MgZnO2 (C2/c) | DFT (PBEsol) | unit cell volume: 305.0 Å³ | number of formula units Z: 8 | volume per atom: 9.531 Å³